Computed values

Formula; Space group; Functional; Result
K2Ag2TiSe4; C222, #21; MACE-MPA-0 (machine-learned potential); "volume of the conventional unit cell (18 atoms) 526.5 Å³; volume per atom 29.25 Å³"
MgSn5O6; P3m1; PBE; "volume of the conventional unit cell 247.6 Å³; number of atoms in the cell 12"